1. hexagonal thulium trihydride in P3̄c1: r2SCAN + SOC (remark: The undoped crystal's own electrons and holes change the coefficient by 10 μV/K or more up to 10¹⁹ per cm³ at 300 K, up to 10²⁰ at 600 K and up to 10²⁰ at 900 K, and the second set's often at heavier doping and lower temperature too. Those values hang on the gap, and on giving electrons and holes the same relaxation time. r2SCAN can close a real gap. In the DFT code and without spin-orbit coupling, HSE06 gives these bands a gap of 0.12 eV) undoped electrical conductivity over relaxation time along the a axis at 300 K 3.7 ×10¹⁸ per Ω m s, undoped electrical conductivity over relaxation time along the a axis at 600 K 5.4 ×10¹⁸ per Ω m s, undoped electrical conductivity over relaxation time along the a axis at 900 K 7.3 ×10¹⁸ per Ω m s, ratio of c-axis electrical conductivity to relaxation time at 300 K without doping 3.6 ×10¹⁸ per Ω m s, ratio of c-axis electrical conductivity to relaxation time at 600 K without doping 5.4 ×10¹⁸ per Ω m s, ratio of c-axis electrical conductivity to relaxation time at 900 K without doping 7.2 ×10¹⁸ per Ω m s
2. orthorhombic ScRhSi₂ in Pnma: HSE06 + SOC undoped electrical conductivity over relaxation time at 300 K 130 ×10¹⁸ per Ω m s, undoped electrical conductivity over relaxation time at 600 K 130 ×10¹⁸ per Ω m s, undoped electrical conductivity over relaxation time at 900 K 130 ×10¹⁸ per Ω m s
3. tetragonal AgIn₃P₂Se₂ in P4̄m2: HSE06 + SOC undoped electrical conductivity over relaxation time at 600 K 0.00053 ×10¹⁸ per Ω m s, undoped electrical conductivity over relaxation time at 900 K 0.021 ×10¹⁸ per Ω m s
4. BaNb2O4 in Pbcm: r2SCAN + SOC (remark: The undoped crystal's own electrons and holes change the coefficient by 10 μV/K or more up to 10¹⁸ per cm³ at 900 K, and the second set's often at heavier doping and lower temperature too. Those values hang on the gap, and on giving electrons and holes the same relaxation time. r2SCAN usually makes a gap too narrow) undoped electrical conductivity over relaxation time at 600 K 0.00076 ×10¹⁸ per Ω m s, undoped electrical conductivity over relaxation time at 900 K 0.028 ×10¹⁸ per Ω m s
5. tetragonal Zr₂Ni₂GaBi in I4̄2d: HSE06 + SOC undoped electrical conductivity over relaxation time along the a axis at 300 K 3.1e-05 ×10¹⁸ per Ω m s, undoped electrical conductivity over relaxation time along the a axis at 600 K 0.034 ×10¹⁸ per Ω m s, undoped electrical conductivity over relaxation time along the a axis at 900 K 0.46 ×10¹⁸ per Ω m s, ratio of c-axis electrical conductivity to relaxation time at 300 K without doping 1.8e-05 ×10¹⁸ per Ω m s, ratio of c-axis electrical conductivity to relaxation time at 600 K without doping 0.026 ×10¹⁸ per Ω m s, ratio of c-axis electrical conductivity to relaxation time at 900 K without doping 0.37 ×10¹⁸ per Ω m s
6. Ir6Sn5B2 in P-62m: r2SCAN + SOC (remark: The undoped crystal's own electrons and holes change the coefficient by 10 μV/K or more up to 10²¹ per cm³ at 300 K, up to 10²¹ at 600 K and up to 10²¹ at 900 K, and the second set's often at heavier doping and lower temperature too. Those values, of which some even have their sign reversed, hang on the overlap, and on giving electrons and holes the same relaxation time. r2SCAN can close a real gap. HSE06 gives these bands no gap) undoped electrical conductivity over relaxation time at 300 K 170 ×10¹⁸ per Ω m s, undoped electrical conductivity over relaxation time at 600 K 170 ×10¹⁸ per Ω m s, undoped electrical conductivity over relaxation time at 900 K 180 ×10¹⁸ per Ω m s
7. tetragonal Ba₃Bi₂O₆ in I4/mmm: HSE06 + SOC undoped electrical conductivity over relaxation time along the a axis at 600 K 0.0013 ×10¹⁸ per Ω m s, undoped electrical conductivity over relaxation time along the a axis at 900 K 0.048 ×10¹⁸ per Ω m s
8. tetragonal Ca₃ZnON₂ in P4/mmm: r2SCAN + SOC (remark: The undoped crystal's own electrons and holes change the coefficient by 10 μV/K or more up to 10¹⁹ per cm³ at 900 K, and the second set's often at heavier doping and lower temperature too. Those values hang on the gap, and on giving electrons and holes the same relaxation time. r2SCAN usually makes a gap too narrow. HSE06 gives these bands a gap of 1.47 eV) undoped electrical conductivity over relaxation time at 600 K 0.0032 ×10¹⁸ per Ω m s, undoped electrical conductivity over relaxation time at 900 K 0.081 ×10¹⁸ per Ω m s
9. Ag3SbSe2S2 in C2: HSE06 + SOC σ/τ in the direction of maximum conductivity at zero doping and T = 600 K 0.00014 ×10¹⁸ per Ω m s, σ/τ in the direction of maximum conductivity at zero doping and T = 900 K 0.0084 ×10¹⁸ per Ω m s, second-largest principal value of intrinsic σ/τ at 600 K 9e-05 ×10¹⁸ per Ω m s, second-largest principal value of intrinsic σ/τ at 900 K 0.0062 ×10¹⁸ per Ω m s, σ3/τ (undoped, 600 K) 7.1e-05 ×10¹⁸ per Ω m s, σ3/τ (undoped, 900 K) 0.0050 ×10¹⁸ per Ω m s
10. monoclinic CaYCuTe₃ in P2₁/m: r2SCAN + SOC (remark: The undoped crystal's own electrons and holes change the coefficient by 10 μV/K or more up to 10¹⁸ per cm³ at 600 K and up to 10¹⁹ at 900 K, and the second set's often at heavier doping and lower temperature too. Those values, of which some even have their sign reversed, hang on the gap, and on giving electrons and holes the same relaxation time. r2SCAN usually makes a gap too narrow. HSE06 gives these bands a gap of 0.92 eV) undoped electrical conductivity over relaxation time at 300 K 0.00011 ×10¹⁸ per Ω m s, undoped electrical conductivity over relaxation time at 600 K 0.043 ×10¹⁸ per Ω m s, undoped electrical conductivity over relaxation time at 900 K 0.38 ×10¹⁸ per Ω m s
11. CaBi3O6 in R-3: HSE06 + SOC undoped electrical conductivity over relaxation time along the a axis at 300 K 25 ×10¹⁸ per Ω m s, undoped electrical conductivity over relaxation time along the a axis at 600 K 25 ×10¹⁸ per Ω m s, undoped electrical conductivity over relaxation time along the a axis at 900 K 24 ×10¹⁸ per Ω m s, ratio of c-axis electrical conductivity to relaxation time at 300 K without doping 520 ×10¹⁸ per Ω m s, ratio of c-axis electrical conductivity to relaxation time at 600 K without doping 510 ×10¹⁸ per Ω m s, ratio of c-axis electrical conductivity to relaxation time at 900 K without doping 490 ×10¹⁸ per Ω m s
12. LaPdAs in P63/mmc: HSE06 + SOC undoped electrical conductivity over relaxation time at 300 K 27 ×10¹⁸ per Ω m s, undoped electrical conductivity over relaxation time at 600 K 31 ×10¹⁸ per Ω m s, undoped electrical conductivity over relaxation time at 900 K 37 ×10¹⁸ per Ω m s
13. rhombohedral ordered Mg₀.₅Hg₀.₅Te in R3m: HSE06 + SOC undoped electrical conductivity over relaxation time along the a axis at 600 K 0.0025 ×10¹⁸ per Ω m s, undoped electrical conductivity over relaxation time along the a axis at 900 K 0.051 ×10¹⁸ per Ω m s, ratio of c-axis electrical conductivity to relaxation time at 600 K without doping 0.0012 ×10¹⁸ per Ω m s, ratio of c-axis electrical conductivity to relaxation time at 900 K without doping 0.026 ×10¹⁸ per Ω m s
14. β-tin selenide: r2SCAN + SOC (remark: The undoped crystal's own electrons and holes change the coefficient by 10 μV/K or more up to 10¹⁸ per cm³ at 600 K and up to 10¹⁹ at 900 K, and the second set's often at heavier doping and lower temperature too. Those values hang on the gap, and on giving electrons and holes the same relaxation time. r2SCAN usually makes a gap too narrow. HSE06 gives these bands a gap of 0.45 eV) undoped electrical conductivity over relaxation time at 300 K 0.0073 ×10¹⁸ per Ω m s, undoped electrical conductivity over relaxation time at 600 K 0.34 ×10¹⁸ per Ω m s, undoped electrical conductivity over relaxation time at 900 K 1.7 ×10¹⁸ per Ω m s
15. tetragonal NdZnAsO in P4/nmm: DFT-HSE06 undoped electrical conductivity over relaxation time at 900 K 0.00054 ×10¹⁸ per Ω m s
16. Ag2ZnGeTe4 in I-4: HSE06 + SOC undoped electrical conductivity over relaxation time along the a axis at 600 K 0.0026 ×10¹⁸ per Ω m s, undoped electrical conductivity over relaxation time along the a axis at 900 K 0.059 ×10¹⁸ per Ω m s, ratio of c-axis electrical conductivity to relaxation time at 600 K without doping 0.0026 ×10¹⁸ per Ω m s, ratio of c-axis electrical conductivity to relaxation time at 900 K without doping 0.053 ×10¹⁸ per Ω m s
17. tetragonal LiSi₂B in P4₂/nmc: HSE06 + SOC undoped electrical conductivity over relaxation time at 900 K 0.00050 ×10¹⁸ per Ω m s
18. CuPt-ordered Ga₀.₅Al₀.₅As in R3m: r2SCAN + SOC undoped electrical conductivity over relaxation time at 900 K 0.0022 ×10¹⁸ per Ω m s
19. tetragonal niobium tetratelluride in P4/mcc: HSE06 + SOC undoped electrical conductivity over relaxation time along the a axis at 300 K 76 ×10¹⁸ per Ω m s, undoped electrical conductivity over relaxation time along the a axis at 600 K 76 ×10¹⁸ per Ω m s, undoped electrical conductivity over relaxation time along the a axis at 900 K 75 ×10¹⁸ per Ω m s, ratio of c-axis electrical conductivity to relaxation time at 300 K without doping 220 ×10¹⁸ per Ω m s, ratio of c-axis electrical conductivity to relaxation time at 600 K without doping 220 ×10¹⁸ per Ω m s, ratio of c-axis electrical conductivity to relaxation time at 900 K without doping 210 ×10¹⁸ per Ω m s
20. monoclinic GaAl₂Sb₃ in Cc: r2SCAN + SOC (remark: The undoped crystal's own electrons and holes change the coefficient by 10 μV/K or more up to 10¹⁸ per cm³ at 900 K, and the second set's often at heavier doping and lower temperature too. Those values hang on the gap, and on giving electrons and holes the same relaxation time. r2SCAN usually makes a gap too narrow. HSE06 gives these bands a gap of 1.35 eV) undoped electrical conductivity over relaxation time at 600 K 0.00029 ×10¹⁸ per Ω m s, undoped electrical conductivity over relaxation time at 900 K 0.018 ×10¹⁸ per Ω m s
21. B1 lanthanum bismuthide: r2SCAN + SOC (remark: The undoped crystal's own electrons and holes change the coefficient by 10 μV/K or more up to 10²⁰ per cm³ at 300 K, up to 10²⁰ at 600 K and up to 10²¹ at 900 K, and the second set's often at heavier doping and lower temperature too. Those values, of which some even have their sign reversed, hang on the overlap, and on giving electrons and holes the same relaxation time. r2SCAN can close a real gap. HSE06 gives these bands no gap) undoped electrical conductivity over relaxation time at 300 K 54 ×10¹⁸ per Ω m s, undoped electrical conductivity over relaxation time at 600 K 55 ×10¹⁸ per Ω m s, undoped electrical conductivity over relaxation time at 900 K 59 ×10¹⁸ per Ω m s
22. orthorhombic PdSnS in Pca2₁: HSE06 + SOC undoped electrical conductivity over relaxation time along the a axis at 300 K 0.0038 ×10¹⁸ per Ω m s, undoped electrical conductivity over relaxation time along the a axis at 600 K 0.31 ×10¹⁸ per Ω m s, undoped electrical conductivity over relaxation time along the a axis at 900 K 1.7 ×10¹⁸ per Ω m s, undoped electrical conductivity over relaxation time along the b axis at 300 K 0.0048 ×10¹⁸ per Ω m s, undoped electrical conductivity over relaxation time along the b axis at 600 K 0.43 ×10¹⁸ per Ω m s, undoped electrical conductivity over relaxation time along the b axis at 900 K 2.5 ×10¹⁸ per Ω m s
23. tetragonal Pt₂CuAl in P4/mmm: r2SCAN + SOC (remark: The undoped crystal's own electrons and holes change the coefficient by 10 μV/K or more up to 10²¹ per cm³ at 300 K, up to 10²¹ at 600 K and up to 10²¹ at 900 K, and the second set's often at heavier doping and lower temperature too. Those values hang on the overlap, and on giving electrons and holes the same relaxation time) undoped electrical conductivity over relaxation time along the a axis at 300 K 270 ×10¹⁸ per Ω m s, undoped electrical conductivity over relaxation time along the a axis at 600 K 270 ×10¹⁸ per Ω m s, undoped electrical conductivity over relaxation time along the a axis at 900 K 270 ×10¹⁸ per Ω m s, ratio of c-axis electrical conductivity to relaxation time at 300 K without doping 500 ×10¹⁸ per Ω m s, ratio of c-axis electrical conductivity to relaxation time at 600 K without doping 500 ×10¹⁸ per Ω m s, ratio of c-axis electrical conductivity to relaxation time at 900 K without doping 510 ×10¹⁸ per Ω m s
24. orthorhombic MgAuO₂ in Cmmm: r2SCAN + SOC (remark: The undoped crystal's own electrons and holes change the coefficient by 10 μV/K or more up to 10²⁰ per cm³ at 300 K, up to 10²⁰ at 600 K and up to 10²¹ at 900 K, and the second set's often at heavier doping and lower temperature too. Those values, of which some even have their sign reversed, hang on the overlap, and on giving electrons and holes the same relaxation time. r2SCAN can close a real gap. HSE06 gives these bands a gap of 0.37 eV) ratio of c-axis electrical conductivity to relaxation time at 300 K without doping 33 ×10¹⁸ per Ω m s, ratio of c-axis electrical conductivity to relaxation time at 600 K without doping 43 ×10¹⁸ per Ω m s, ratio of c-axis electrical conductivity to relaxation time at 900 K without doping 58 ×10¹⁸ per Ω m s